Calculated properties

[PBEsol] Pd6TaZn in P4/mmm: cell volume V (8 atoms) = 116.7 Å³
[r2SCAN] CaCoHSi in P4/nmm: volume of the conventional unit cell (Z = 2) = 116.7 Å³
[r2SCAN] AsBrZn2 in I-42d: unit-cell volume (16 atoms) = 398.8 Å³
[PBE] Ge3Sn in P-4m2: cell volume = 107.5 Å³, number of formula units Z = 1
[SevenNet-0 (machine-learned potential)] LiAlO2 in R-3m: conventional cell volume (hexagonal axes, 12 atoms) = 120.4 Å³
[r2SCAN] HfScSi2 in P21/m: unit cell volume = 139.0 Å³, number of formula units Z = 2
[r2SCAN] Ca4S3 in R-3m: unit cell volume (hexagonal axes) = 547.0 Å³, number of formula units Z = 3
[PBEsol] Ba12Hf6O36TiZr5 in Pmmm: volume of the unit cell (Z = 1) = 858.6 Å³
[r2SCAN] PrW2Si2C in P4/mmm: cell volume V (Z = 1) = 96.96 Å³
[PBEsol] SbTeY2 in Imma: volume of the unit cell (32 atoms) = 909.1 Å³
[r2SCAN-L] GeSi3 in P-4m2: cell volume V = 165.3 Å³, number of formula units Z = 2
[r2SCAN+D3(BJ)] S3SeSn2 in Pmn21: unit cell volume = 287.2 Å³, number of formula units Z = 2
[AM05] defect chalcopyrite CdGa2S4: unit cell volume (14 atoms) = 317.2 Å³, volume per atom = 22.66 Å³
[r2SCAN+rVV10] I6RbTa in R-3: unit cell volume (hexagonal axes) = 961.7 Å³, number of formula units Z = 3
[HSE06+D3(BJ)] BrClO2Sc2 in Pmm2: conventional cell volume (6 atoms) = 112.7 Å³
[r2SCAN] HgK3P2Rb in R3m: unit cell volume (hexagonal axes) = 776.9 Å³, number of atoms in the cell = 21
[PET-OMat-S (machine-learned potential)] TiMo5 in Cmmm: unit-cell volume (12 atoms) = 189.0 Å³
[r2SCAN] ZrHfGe2Si2 in C2: volume of the conventional unit cell = 204.2 Å³, number of formula units Z = 2
[r2SCAN] AgBa4Cu3 in Pmm2: unit cell volume = 277.5 Å³, number of formula units Z = 1, volume per atom = 34.69 Å³
[r2SCAN] NiNb2O6 in Cmmm (remark: not the ground state): volume of the unit cell = 406.5 Å³, number of atoms in the cell = 36, volume per atom = 11.29 Å³
[r2SCAN] HgK2O12Pu3 in C2/m: volume of the conventional unit cell = 605.2 Å³, number of atoms in the cell = 36, volume per atom = 16.81 Å³
[vdW-DF3-opt2] BeGeLi2Se4 in I-4: cell volume = 341.0 Å³, number of atoms in the cell = 16, volume per atom = 21.31 Å³
[PET-OMAD-S (machine-learned potential)] Ag3Cu2Pd2 in Cm: volume of the conventional unit cell (14 atoms) = 203.6 Å³, volume per atom = 14.54 Å³
[r2SCAN+rVV10] La5OSn3 in P63/mcm: unit cell volume = 519.5 Å³, number of formula units Z = 2, volume per atom = 28.86 Å³
[optB88-vdW] Ga6LaPd in P4/mmm: volume of the unit cell = 159.1 Å³, number of atoms in the cell = 8
[r2SCAN+rVV10] TcGa2Sn in P-421m: unit cell volume = 311.2 Å³, number of atoms in the cell = 16, volume per atom = 19.45 Å³
[PBEsol] GeSY in P4/nmm: unit cell volume (Z = 2) = 121.1 Å³
[SevenNet-0 (machine-learned potential)] K2Pd3Se4 in Fmmm: volume of the unit cell = 997.8 Å³, number of formula units Z = 4
[PBE+D3(BJ)] AlGaSe2Te in R3m: conventional cell volume (hexagonal axes) = 341.6 Å³, number of formula units Z = 3, volume per atom = 22.77 Å³
[r2SCAN] PbSn5Te6 in C2/m: volume of the conventional unit cell (Z = 2) = 786.8 Å³
[WC] B2 CdO: unit cell volume = 23.93 Å³, number of atoms in the cell = 2, volume per atom = 11.96 Å³
[r2SCAN+rVV10] Ca3Cu6La2 in R-3m: unit cell volume (hexagonal axes) = 823.0 Å³, number of formula units Z = 3